hexagonal cadmium oxide CdO (P6_3/m) was studied in r2SCAN meta-GGA, where its volume of the unit cell (Z = 6) equals 239.1 Å³ and its volume per atom equals 19.93 Å³.
tetragonal cesium cadmium tin telluride Cs2CdSnTe4 (I-42m) was studied in r2SCAN+rVV10, where its volume of the unit cell equals 621.1 Å³ and its number of formula units Z equals 2.
Within r2SCAN meta-GGA, monoclinic NaYMgWO6 (P2_1) is found to have a volume of the unit cell (20 atoms) of 228.2 Å³.
Within DFT (PBEsol), orthorhombic ruthenium silicide Ru2Si (Pnma) is found to have a volume of the unit cell (12 atoms) of 154.3 Å³.
Within DFT (PBEsol), tetragonal Hf-Ti-Zr-Sn compound HfTiZrSn (P4mm) is found to have a volume of the unit cell of 80.58 Å³, a number of atoms in the cell of 4 and a volume per atom of 20.15 Å³.
Within optB88-vdW, Sn2S2SeTe (P1) is found to have a volume of the unit cell of 163.5 Å³ and a number of formula units Z of 1.
hexagonal magnesium lithium phosphide MgLiP (P-62m) was studied in DFT (PBE), where its volume of the unit cell equals 143.1 Å³ and its number of atoms in the cell equals 9.
Within SOGGA, trigonal magnesium zinc oxide Mg3Zn5O8 (P3m1) is found to have a volume of the unit cell (16 atoms) of 188.9 Å³ and a volume per atom of 11.81 Å³.
Within r2SCAN meta-GGA, trigonal lithium technetium chloride Li2TcCl6 (P-31m) is found to have a volume of the unit cell (Z = 1) of 184.8 Å³ and a volume per atom of 20.53 Å³.
cubic bismuth oxide Bi2O3 (Fd-3m) was studied in r2SCAN+rVV10, where its volume of the unit cell equals 1398 Å³ and its number of atoms in the cell equals 80.
Ga3P2As (I-4m2) was studied in PET-OMat-S (machine-learned potential), where its volume of the unit cell equals 261.6 Å³ and its number of formula units Z equals 2.
orthorhombic Ti-Ru-Co-Cu compound Ti4Ru2CoCu (Amm2) was studied in r2SCAN meta-GGA, where its volume of the unit cell equals 224.7 Å³ and its number of formula units Z equals 2.
Within HSE06 hybrid DFT, CoRuNi4Zn2C2 (I4/mmm) is found to have a volume of the unit cell of 214.0 Å³ and a number of formula units Z of 2.
MgYGaSnN4 (Pm) was studied in DFT-LDA, where its volume of the unit cell equals 110.8 Å³, its number of formula units Z equals 1 and its volume per atom equals 13.85 Å³.
Ag3NbTe2S2 (Cmm2) was studied in DFT (PBE), where its volume of the unit cell equals 488.5 Å³, its number of formula units Z equals 2 and its volume per atom equals 30.53 Å³.
Within DFT (PBEsol), orthorhombic BeSiN2 (Pca2_1) is found to have a volume of the unit cell of 137.1 Å³, a number of atoms in the cell of 16 and a volume per atom of 8.571 Å³.
TiTa2Si2 (P4/mbm) was studied in MACE-MPA-0 (machine-learned potential), where its volume of the unit cell equals 152.0 Å³, its number of formula units Z equals 2 and its volume per atom equals 15.20 Å³.
Within r2SCAN meta-GGA, monoclinic Rb-Li-Ag-Bi compound Rb3LiAg2Bi2 (Pm) is found to have a volume of the unit cell (8 atoms) of 292.2 Å³.
Within PBE+U, hexagonal gadolinium silver tin telluride Gd3AgSnTe7 (P6_3) is found to have a volume of the unit cell (24 atoms) of 748.8 Å³ and a volume per atom of 31.20 Å³.
cubic Na3AgCl3Br (Pm-3m) was studied in r2SCAN+D3(BJ)-ATM, where its volume of the unit cell equals 178.5 Å³ and its number of formula units Z equals 1.
tetragonal PtNiGeSi (P4mm) was studied in DFT (PBEsol), where its volume of the unit cell (4 atoms) equals 54.68 Å³ and its volume per atom equals 13.67 Å³.
hexagonal lanthanum aluminum bromide La2Al2Br (P6_3/mmc) was studied in DFT (PBEsol), where its volume of the unit cell equals 268.5 Å³ and its number of atoms in the cell equals 10.
Within PET-OMAD-S (machine-learned potential), orthorhombic In3Ga2PSb4 (Imm2) is found to have a volume of the unit cell of 602.5 Å³ and a number of atoms in the cell of 20.
monoclinic Y5ScSiSe3S2 (Cm) was studied in PET-MAD-S 1.6 (machine-learned potential), where its volume of the unit cell equals 544.5 Å³ and its number of atoms in the cell equals 24.
tetragonal Ta-Nb-Ni compound TaNbNi (P4/nmm) was studied in HISS, where its volume of the unit cell (Z = 2) equals 91.98 Å³.
Within DFT (PBEsol), hexagonal Zr3Ru3Ge2Si (P-62m) is found to have a volume of the unit cell of 143.4 Å³ and a number of formula units Z of 1.
Within PET-OMAD-S+D3(BJ) (machine-learned potential), trigonal yttrium scandium indium nitride YScInN3 (P3m1) is found to have a volume of the unit cell of 74.02 Å³, a number of formula units Z of 1 and a volume per atom of 12.34 Å³.
CsBeSbSiTe2 (P2221) was studied in HSE06+D3, where its volume of the unit cell equals 356.6 Å³, its number of atoms in the cell equals 12 and its volume per atom equals 29.72 Å³.
Within DFT (PBEsol), tetragonal Ca-Mg-Zn compound Ca2Mg2Zn (I4/mmm) is found to have a volume of the unit cell of 257.9 Å³ and a number of atoms in the cell of 10.
Cu2ZrTe2S (C2/m) was studied in r2SCAN meta-GGA, where its volume of the unit cell equals 578.4 Å³, its number of formula units Z equals 4 and its volume per atom equals 24.10 Å³.
Within MACE-MPA-0 (machine-learned potential), tetragonal strontium zirconium ruthenium oxide Sr2ZrRuO6 (I4/m) is found to have a volume of the unit cell of 269.6 Å³ and a number of formula units Z of 2.
rhombohedral titanium molybdenum gallium carbide Ti3Mo2Ga2C4 (R-3m) was studied in r2SCAN meta-GGA, where its volume of the unit cell (hexagonal axes) equals 396.7 Å³ and its number of atoms in the cell equals 33.